Within r2SCAN+rVV10 with HSE06 band edges, P63/mmc Mg(10-11) on I-43d Sc4C3(110) (remark: this method failed a lab check: a barrier's change between two metals on one substrate) is found to have an n-type Schottky barrier of 0.486 eV and a p-type Schottky barrier of 0.483 eV.
Pt₃Si(101̄) (C2/m) on a FeAs₂(010) (Pnnm) substrate was studied in r2SCAN+rVV10 with HSE06 band edges (remark: this method failed a lab check: a barrier's change between two metals on one substrate), where its n-type Schottky barrier equals 0.368 eV and its p-type Schottky barrier equals 0.955 eV.
Within r2SCAN+rVV10 with HSE06 band edges, YPt₂(100) (Fd3̄m) on a BaO₂(001) (I4/mmm) substrate (remark: this method failed a lab check: a barrier's change between two metals on one substrate) is found to have an n-type Schottky barrier of 1.64 eV and a p-type Schottky barrier of 2.21 eV.
Nb₂AlC(0001) (P6₃/mmc) on a MoO₃(100) (Pnma) substrate was studied in r2SCAN+rVV10 with HSE06 band edges (remark: this method failed a lab check: a barrier's change between two metals on one substrate), where its n-type Schottky barrier equals 0.212 eV and its p-type Schottky barrier equals 2.99 eV.